DFT results

LiCuO in No. 139; r2SCANh; cell volume V: 268.8 Å³; number of formula units Z: 8; volume per atom: 11.20 Å³
MoI3 in No. 148; r2SCAN+rVV10; conventional cell volume (hexagonal axes, Z = 6): 855.6 Å³; volume per atom: 35.65 Å³